Simulation summary

ScIn2AlO6 (space group C2/m, monoclinic) | LDA | conventional cell volume: 213.1 Å³ | number of formula units Z: 2